PBEsol gives AuIn4 [Ccce] a volume of the conventional unit cell of 484.5 Å³ and a number of formula units Z of 4. r2SCAN gives Nd4Ru2O9 [P-4] a volume of the conventional unit cell (30 atoms) of 436.5 Å³. r²SCAN+rVV10 predicts that PtSe2 [P-3m1] has a volume of the conventional unit cell of 63.48 Å³ and a number of formula units Z of 1. LDA predicts that GaAl7 [R-3m] has a volume of the conventional unit cell (hexagonal axes) of 381.9 Å³, a number of formula units Z of 3 and a volume per atom of 15.91 Å³. r²SCAN+SOC predicts that Hf2Zr3N4 [P-3m1] has a volume of the conventional unit cell of 119.0 Å³ and a number of atoms in the cell of 9. r2SCAN gives Pd4Cu3Al2 [P-3m1] a volume of the conventional unit cell of 120.3 Å³, a number of formula units Z of 1 and a volume per atom of 13.37 Å³. MS2 predicts that selenium(IV) oxide (SeO2) [P42/mbc] has a volume of the conventional unit cell of 361.0 Å³ and a number of atoms in the cell of 24. PBE gives La2SeS2 [Pnma] a volume of the conventional unit cell of 523.6 Å³, a number of formula units Z of 4 and a volume per atom of 26.18 Å³. r²SCAN+rVV10 gives La4Sb2N2S [C2/m] a volume of the conventional unit cell (18 atoms) of 488.7 Å³. r2SCAN gives cubic palladium diselenide a volume of the conventional unit cell (Z = 4) of 242.7 Å³. r²SCAN+rVV10 gives Bi2FeTe5 [P-3m1] a volume of the conventional unit cell (Z = 3) of 754.6 Å³. PET-MAD-S 1.6 (machine-learned potential) predicts that LiScSeTe [P3m1] has a volume of the conventional unit cell (4 atoms) of 102.3 Å³ and a volume per atom of 25.58 Å³. r2SCAN predicts that Li3MnH6 [P21/c] has a volume of the conventional unit cell (Z = 2) of 154.8 Å³. LDA gives A15 Nb3Rh a volume of the conventional unit cell of 131.3 Å³ and a number of formula units Z of 2. r2SCAN gives KGe2N3 [Cmc21] a volume of the conventional unit cell (24 atoms) of 313.2 Å³. PET-MAD-S 1.6 (machine-learned potential) predicts that NiAs-type SnCu [P63/mmc] has a volume of the conventional unit cell (4 atoms) of 74.73 Å³. PBEsol predicts that Ti6Al2C [P4/mmm] has a volume of the conventional unit cell (Z = 1) of 135.6 Å³. MACE-MPA-0 (machine-learned potential) predicts that W2GeSiO8 [Cmm2] has a volume of the conventional unit cell of 253.1 Å³, a number of atoms in the cell of 24 and a volume per atom of 10.54 Å³. LDA gives L12 Fe3Ga [Pm-3m] a volume of the conventional unit cell of 44.65 Å³ and a number of atoms in the cell of 4. r²SCAN+rVV10 gives FeScBr [P4/nmm] a volume of the conventional unit cell (6 atoms) of 122.2 Å³ and a volume per atom of 20.37 Å³. rev-vdW-DF2 predicts that GaAlN2 [P-3m1] has a volume of the conventional unit cell (8 atoms) of 85.99 Å³ and a volume per atom of 10.75 Å³. r2SCAN gives InGa3P2Sb2 [Cmm2] a volume of the conventional unit cell of 411.4 Å³ and a number of atoms in the cell of 16. PBEsol gives Tl3AgH4 [Imm2] a volume of the conventional unit cell of 263.5 Å³ and a number of formula units Z of 2. PBEsol predicts that LaZnP [P63/mmc] has a volume of the conventional unit cell (6 atoms) of 121.0 Å³ and a volume per atom of 20.16 Å³. r2SCAN gives La3CoIn [R-3c] a volume of the conventional unit cell (hexagonal axes, Z = 6) of 892.2 Å³. r2SCAN predicts that HgCdSe2 [P3m1] has a volume of the conventional unit cell of 117.2 Å³ and a number of formula units Z of 1. PBEsol gives CdZnGa6 [P4/mmm] a volume of the conventional unit cell (8 atoms) of 142.5 Å³. SevenNet-0 (machine-learned potential) predicts that NiAs-type chromium(II) telluride (remark: not the ground state) has a volume of the conventional unit cell of 93.36 Å³, a number of formula units Z of 2 and a volume per atom of 23.34 Å³. r2SCAN gives KW19N30 [P-62m] a volume of the conventional unit cell of 585.5 Å³ and a number of formula units Z of 1. MACE-MPA-0 (machine-learned potential) predicts that MgGa2SnN4 [Pm] has a volume of the conventional unit cell of 104.5 Å³, a number of atoms in the cell of 8 and a volume per atom of 13.06 Å³. r2SCAN gives IrSi3As3 [P21] a volume of the conventional unit cell (Z = 2) of 261.1 Å³ and a volume per atom of 18.65 Å³. r2SCAN gives Hf2Nb5C5 [P-1] a volume of the conventional unit cell of 159.7 Å³, a number of formula units Z of 1 and a volume per atom of 13.31 Å³.